{"formula": "Ba3Au4Al4", "sg": "I-43m, #217", "xc": "r²SCAN", "absorption cross section per unit volume of a small sphere in water from 400 to 700 nm [μm²/μm³]": 23, "absorption cross section per unit volume of a small sphere in water from 700 to 1350 nm [μm²/μm³]": 5.9}
{"formula": "Cd2GeAs4", "sg": "Pnma, #62", "case": "p-type conduction", "xc": "r²SCAN + spin-orbit coupling", "remark": "The undoped crystal's own electrons and holes change the coefficient by 10 μV/K or more up to 10¹⁸ per cm³ at 600 K and up to 10¹⁹ at 900 K, and the second set's often at heavier doping and lower temperature too. Those values, of which some even have their sign reversed, hang on the gap, and on giving electrons and holes the same relaxation time. r2SCAN usually makes a gap too narrow. HSE06 gives these bands a gap of 0.66 eV", "maximum power factor per unit relaxation time (PF/τ) at room temperature [×10¹⁰ W/(m K² s)]": 6.5, "maximum power factor per unit relaxation time (PF/τ) at 600 K [×10¹⁰ W/(m K² s)]": 20, "maximum power factor per unit relaxation time (PF/τ) at 900 K [×10¹⁰ W/(m K² s)]": 33}
{"formula": "TaVSn", "sg": "I4mm, #107", "xc": "r²SCAN", "first-neighbor distance r(Ta–V) [Å]": 2.73, "first-neighbor distance r(Ta–Sn) [Å]": 2.85}
{"formula": "Mg2Cu2Au3", "sg": "Cmmm", "xc": "r²SCAN", "bulk resistivity times mean free path along the axis where the product is largest [×10⁻¹⁶ Ω m²]": 13.0}
{"formula": "InTiSnCl6", "sg": "C2, #5", "xc": "r²SCAN+U+rVV10", "electric field gradient Vzz at In [×10²¹ V/m²]": -2.24, "EFG asymmetry parameter η at the In site": 0.28, "magnitude of the In quadrupole coupling constant [MHz]": 41.8, "highest In NQR frequency [MHz]": 6.92, "electric field gradient Vzz at Ti [×10²¹ V/m²]": 4.89, "EFG asymmetry parameter η at the Ti site": 0.04}
{"formula": "WBe12", "sg": "I4/mmm, #139", "xc": "r²SCAN", "remark": "metallic, and in good metals electrons carry most of the heat", "bulk-to-shear modulus ratio": 0.88, "longitudinal speed of sound [km/s]": 9.17, "transverse acoustic velocity [km/s]": 6.17, "Debye sound velocity vD [km/s]": 6.73, "T_Debye [K]": 988, "κph,min [W/(m K)]": 2.9}
{"formula": "BeAs2", "sg": "P21/c, #14", "xc": "HSE06 + spin-orbit coupling", "ratio of electrical conductivity to relaxation time at 900 K without doping [×10¹⁸ per Ω m s]": 0.0027}
{"formula": "KTiVCl6", "sg": "C2/c, #15", "xc": "r²SCAN+U+rVV10", "average Bader volume of K [Å³]": 21.6, "average Bader volume of Ti [Å³]": 9.6, "average Bader volume of V [Å³]": 11.3, "average Bader volume of Cl [Å³]": 31.7}